{"formula": "monoclinic CaFeO(AsO4)", "sg": "C2/c", "xc": "r2SCAN+rVV10", "unit-cell volume [Å³]": 382.1, "number of formula units Z": 4}
{"formula": "orthorhombic CsSnI2Br", "sg": "Pmmm", "xc": "PET-MAD-S 1.6 (machine-learned potential)", "unit-cell volume [Å³]": 219.0, "number of atoms in the cell": 5}
{"formula": "tetragonal platinum", "sg": "I4/mmm", "xc": "vdW-DF3-opt1", "unit-cell volume (2 atoms) [Å³]": 30.73}
{"formula": "Ta2CrSi6", "sg": "C222", "xc": "GGA-PBEsol", "unit-cell volume (Z = 2) [Å³]": 243.6}
{"formula": "tetragonal ZnThN2", "sg": "P4/nmm", "xc": "r²SCAN", "unit-cell volume (Z = 2) [Å³]": 118.8}
{"formula": "monoclinic FeCo3B4", "sg": "Cm", "xc": "PET-OMat-S (machine-learned potential)", "unit-cell volume [Å³]": 125.2, "number of formula units Z": 2, "volume per atom [Å³]": 7.827}
{"formula": "Ba5Sr4Mg", "sg": "P4/mmm", "xc": "PET-OMat-S (machine-learned potential)", "unit-cell volume (10 atoms) [Å³]": 567.9}
{"formula": "trigonal CaGaGeH", "sg": "P3m1", "xc": "SevenNet-0+D3(BJ) (machine-learned potential)", "unit-cell volume (4 atoms) [Å³]": 68.06}
{"formula": "monoclinic antimony tritelluride", "sg": "P2_1/m", "xc": "r2SCAN+D4", "unit-cell volume (10 atoms) [Å³]": 314.7}
{"formula": "trigonal Co7Au2", "sg": "P-31m", "xc": "SevenNet-l3i5 (machine-learned potential)", "unit-cell volume [Å³]": 116.6, "number of formula units Z": 1}
{"formula": "orthorhombic KV4O10", "sg": "Cmcm", "xc": "HSE", "unit-cell volume (Z = 4) [Å³]": 805.8, "volume per atom [Å³]": 13.43}
{"formula": "monoclinic Nb2SiS4F3", "sg": "Cm", "xc": "vdW-DF3-opt2", "unit-cell volume (40 atoms) [Å³]": 803.6}
{"formula": "hexagonal B2NP", "sg": "P-6m2", "xc": "rev-vdW-DF2", "unit-cell volume (4 atoms) [Å³]": 52.61, "volume per atom [Å³]": 13.15}
{"formula": "orthorhombic LaYGaAl", "sg": "Amm2", "xc": "MACE-MPA-0 (machine-learned potential)", "unit-cell volume [Å³]": 214.6, "number of atoms in the cell": 8}
{"formula": "hexagonal Mg3S2Se", "sg": "P6_3mc", "xc": "GGA-PBEsol", "unit-cell volume [Å³]": 284.0, "number of formula units Z": 2}
{"formula": "orthorhombic calcium monotelluride", "sg": "Cmcm", "xc": "GGA-PBE", "unit-cell volume (8 atoms) [Å³]": 282.1}
{"formula": "rhombohedral lithium cyanate", "sg": "R3m", "xc": "r²SCAN", "unit-cell volume (hexagonal axes, Z = 3) [Å³]": 129.1, "volume per atom [Å³]": 10.76}
{"formula": "tetragonal K2NaZrSeBrF4", "sg": "I4mm", "xc": "SCAN", "unit-cell volume (20 atoms) [Å³]": 434.4}
{"formula": "rhombohedral YRh36Sn23", "sg": "R3", "xc": "r²SCAN", "unit-cell volume (hexagonal axes, Z = 3) [Å³]": 3224}
{"formula": "rhombohedral Li4HgN2", "sg": "R-3m", "xc": "r2SCAN+D3(BJ)", "unit-cell volume (hexagonal axes, 21 atoms) [Å³]": 228.3}
{"formula": "monoclinic K2SbOF5", "sg": "P2_1/m", "xc": "r²SCAN", "unit-cell volume (18 atoms) [Å³]": 276.7}
{"formula": "cubic BaPtSi", "sg": "P2_13", "xc": "GGA-PBEsol", "unit-cell volume (12 atoms) [Å³]": 289.7}
{"formula": "spinel dimagnesium silicate", "xc": "revTPSS", "unit-cell volume (56 atoms) [Å³]": 531.9, "volume per atom [Å³]": 9.498}
{"formula": "LiOsF6", "sg": "R-3", "xc": "vdW-DF-C09", "remark": "doubtful: it relaxed to a cell whose proportions differ from the given one's by over 8%", "unit-cell volume (hexagonal axes) [Å³]": 289.9, "number of atoms in the cell": 24}
{"formula": "hexagonal DyNiIn", "sg": "P-62m", "xc": "r²SCAN", "unit-cell volume [Å³]": 178.0, "number of atoms in the cell": 9}
{"formula": "tetragonal ZrCuSiAs", "sg": "P4/nmm", "xc": "PET-MAD-S 1.6 (machine-learned potential)", "unit-cell volume (8 atoms) [Å³]": 129.6}
{"formula": "Cu2Sn2O5", "sg": "P1", "xc": "r2SCAN+rVV10", "unit-cell volume (72 atoms) [Å³]": 866.9}
{"formula": "pseudo-hollandite TlCr5Se8", "xc": "optB86b-vdW", "unit-cell volume (28 atoms) [Å³]": 571.8}
{"formula": "trigonal Pb3Si3C4Ge2", "sg": "P3m1", "xc": "rev-vdW-DF2", "unit-cell volume [Å³]": 213.5, "number of atoms in the cell": 12}
{"formula": "orthorhombic Hf2CSi", "sg": "Pmmn", "xc": "r²SCAN", "unit-cell volume (8 atoms) [Å³]": 125.0}
{"formula": "orthorhombic Hg2SnS2Te", "sg": "Imm2", "xc": "GGA-PBEsol", "unit-cell volume (12 atoms) [Å³]": 286.4}
{"formula": "monoclinic zinc diphosphate", "sg": "C2", "xc": "HSE", "unit-cell volume [Å³]": 321.6, "number of atoms in the cell": 22}